Calculated properties

With r²SCAN, we obtain for SrCaRhH<sub>5</sub> (No. 44) a density of 3.84 g/cm3, an E<sub>compound</sub> − E<sub>competing</sub> phases of 11 meV atom⁻¹ and an atomisation energy per atom of 3.29 eV per atom.
Calculations on RbTiO<sub>2</sub>(OH) (No. 40) with r²SCAN yield a density of 3.26 g/cm3, an E<sub>compound</sub> − E<sub>competing</sub> phases of 36 meV atom⁻¹ and an atomisation energy per atom of 5.13 eV per atom.
With PBE+U, we obtain for thortveitite-type Mn<sub>2</sub>V<sub>2</sub>O<sub>7</sub> a density of 3.64 g/cm3. When Mn2V2O7 (C2/m) is measured, the density is 3.79 g/cm³ (thortveitite type, pycnometry).
Calculations on NbCO<sub>4</sub> (No. 35) with GGA-PBE yield a density of 2.94 g/cm3, an E<sub>compound</sub> − E<sub>competing</sub> phases of 50 meV atom⁻¹ and an atomisation energy per atom of 6.57 eV per atom.
Calculations on RbCd<sub>4</sub>As<sub>3</sub> (No. 166) with r2SCAN+rVV10 yield a density of 5.90 g/cm3 and an atomisation energy per atom of 2.25 eV per atom.
With r²SCAN, we obtain for As<sub>2</sub>Te<sub>2</sub>Se (No. 8) a density of 4.45 g/cm3, an E<sub>compound</sub> − E<sub>competing</sub> phases of 40 meV atom⁻¹ and an atomisation energy per atom of 2.57 eV per atom.
Calculations on Co<sub>2</sub>Nb<sub>4</sub>O<sub>13</sub> (No. 12) with r2SCAN+U yield a density of 4.85 g/cm3 and an E<sub>compound</sub> − E<sub>competing</sub> phases of 46 meV atom⁻¹.
Calculations on marcasite LiO2 (Pnnm) with r²SCAN yield a density of 2.41 g/cm3, an E<sub>compound</sub> − E<sub>competing</sub> phases of 40 meV atom⁻¹ and an atomisation energy per atom of 3.41 eV per atom.
Calculations on Sr<sub>2</sub>HfZrO<sub>6</sub> (No. 14) (spin polarisation off) with r²SCAN yield a density of 6.52 g/cm3 and an atomisation energy per atom of 6.89 eV per atom.
Calculations on zinc-blende AlP (No. 216) (-2% biaxial strain parallel to (001)) with GGA-PBEsol yield a density of 2.404 g/cm3, an average distance from each atom to its closest neighbor of 2.352 Å, a shortest Al–neighbor distance in the first coordination shell of 2.352 Å, a longest center-to-vertex distance in the Al coordination polyhedron of 2.352 Å and an out-of-plane strain normal to (001) of 2.011 %. Experimentally, unstrained AlP (cubic, F-43m) has a density of 2.4 g/cm³ (300 K).
Calculations on TiPbB (No. 194) (spin polarisation off) with r²SCAN yield a density of 8.52 g/cm3, an atomisation energy per atom of 5.03 eV per atom and a Fermi-level density of states of 0.60 per eV per atom.
With r²SCAN, we obtain for NaBa<sub>2</sub>ScO<sub>4</sub> (No. 123) a density of 4.52 g/cm3, an E<sub>compound</sub> − E<sub>competing</sub> phases of 151 meV atom⁻¹ and an atomisation energy per atom of 5.35 eV per atom.
With r2SCAN+D4, we obtain for Ge(OH)F (P212121) a density of 3.58 g/cm3 and an E<sub>compound</sub> − E<sub>competing</sub> phases of 70 meV atom⁻¹.
Calculations on ordered PdI₂.₅Br₀.₅ (C2) with r2SCAN+rVV10 yield a density of 6.08 g/cm3, an E<sub>compound</sub> − E<sub>competing</sub> phases of 21 meV atom⁻¹ and an atomisation energy per atom of 2.42 eV per atom.
Calculations on Ti<sub>5</sub>SnBS<sub>3</sub> (No. 186) with GGA-PBE yield a density of 5.05 g/cm3, an E<sub>compound</sub> − E<sub>competing</sub> phases of 54 meV atom⁻¹, an atomisation energy per atom of 5.60 eV per atom and a Fermi-level density of states of 0.46 per eV per atom.
Calculations on IrIn<sub>4</sub> (No. 65) with r²SCAN yield a density of 9.39 g/cm3, an atomisation energy per atom of 3.46 eV per atom and a Fermi-level density of states of 0.39 per eV per atom.
With r²SCAN, we obtain for SrGe(PO<sub>4</sub>)<sub>2</sub> (No. 12) a density of 3.97 g/cm3, an E<sub>compound</sub> − E<sub>competing</sub> phases of -23 meV atom⁻¹ and an atomisation energy per atom of 5.48 eV per atom.
With r²SCAN, we obtain for Cd<sub>3</sub>(BO<sub>3</sub>)<sub>2</sub> (No. 12) a density of 5.65 g/cm3, an E<sub>compound</sub> − E<sub>competing</sub> phases of 205 meV atom⁻¹ and an atomisation energy per atom of 4.68 eV per atom.
With r2SCAN+U, we obtain for CuBe<sub>2</sub>CrO<sub>4</sub> (No. 166) a density of 4.72 g/cm3 and an E<sub>compound</sub> − E<sub>competing</sub> phases of 43 meV atom⁻¹.
With r²SCAN, we obtain for ScMgZr (No. 99) a density of 3.80 g/cm3, an atomisation energy per atom of 3.81 eV per atom and a Fermi-level density of states of 0.90 per eV per atom.
Calculations on KNbS<sub>2</sub> (No. 187) with r²SCAN yield a density of 4.04 g/cm3, an E<sub>compound</sub> − E<sub>competing</sub> phases of -5 meV atom⁻¹ and an atomisation energy per atom of 4.69 eV per atom.
Calculations on delafossite-type CuTaN<sub>2</sub> with r2SCAN+rVV10 yield a density of 9.21 g/cm3, an E<sub>compound</sub> − E<sub>competing</sub> phases of 145 meV atom⁻¹ and an atomisation energy per atom of 6.25 eV per atom.
Calculations on CeAu₂Cd (Fm3̄m) with r²SCAN yield a density of 11.93 g/cm3, an E<sub>compound</sub> − E<sub>competing</sub> phases of -11 meV atom⁻¹, an atomisation energy per atom of 3.63 eV per atom and a Fermi-level density of states of 0.86 per eV per atom.
Calculations on MgPb<sub>5</sub> (No. 12) with r²SCAN yield a density of 9.86 g/cm3, an E<sub>compound</sub> − E<sub>competing</sub> phases of 40 meV atom⁻¹, an atomisation energy per atom of 2.64 eV per atom and a Fermi-level density of states of 0.48 per eV per atom.
With r2SCAN+rVV10, we obtain for PbGeTe<sub>3</sub> (No. 148) a density of 6.76 g/cm3, an E<sub>compound</sub> − E<sub>competing</sub> phases of 39 meV atom⁻¹, an atomisation energy per atom of 3.11 eV per atom and a Fermi-level density of states of 0.44 per eV per atom.
With vdW-DF-cx, we obtain for CuI (C2/m) a density of 5.87 g/cm3 and an E<sub>compound</sub> − E<sub>competing</sub> phases of 86 meV atom⁻¹. As measured, CuI (F-43m) has a density of 5.63 g/cm³ (298 K).
With r2SCAN+U+rVV10, we obtain for Bi<sub>2</sub>MnGaO<sub>6</sub> (No. 1) a density of 8.70 g/cm3 and an E<sub>compound</sub> − E<sub>competing</sub> phases of 32 meV atom⁻¹.
With GGA-PBEsol, we obtain for La<sub>2</sub>SbTe (No. 166) a density of 6.60 g/cm3 and a Fermi-level density of states of 0.46 per eV per atom.
With GGA-PBEsol, we obtain for MoIrCo<sub>2</sub> (No. 123) a density of 13.74 g/cm3, an average distance from each atom to its closest neighbor of 2.580 Å, a lattice constant a of 3.687 Å, a c-axis lattice parameter of 3.609 Å and a Mo-site bond length averaged over the 12 nearest neighbours of 2.589 Å.
With r2SCAN+rVV10, we obtain for AgAuIn<sub>2</sub>Te<sub>4</sub> (No. 55) a density of 6.93 g/cm3, an E<sub>compound</sub> − E<sub>competing</sub> phases of 31 meV atom⁻¹ and an atomisation energy per atom of 3.06 eV per atom.
With r²SCAN, we obtain for GdBe<sub>2</sub>GeSi (No. 107) a density of 5.95 g/cm3, an E<sub>compound</sub> − E<sub>competing</sub> phases of 97 meV atom⁻¹, an atomisation energy per atom of 4.37 eV per atom and a Fermi-level density of states of 0.28 per eV per atom.
Calculations on K<sub>3</sub>VO<sub>4</sub> (No. 121) with r²SCAN yield a density of 2.61 g/cm3, an E<sub>compound</sub> − E<sub>competing</sub> phases of 57 meV atom⁻¹ and an atomisation energy per atom of 4.64 eV per atom.